With r2SCAN linear response, we obtain for ReSiO4 in I41md (transition: Néel) a mean-field Néel temperature T_N from linear-response theory of 608 K, a linear-response Curie–Weiss temperature ΘCW of -668 K, a magnon bandwidth from linear-response theory of 123 meV and a spin-wave velocity vsw from linear-response theory of 41.0 km/s.
With r2SCAN linear response, mean field, we obtain for K2MnPdCl6 in P4/m (transition: Néel) a mean-field Néel temperature T_N from linear-response theory of 647 K.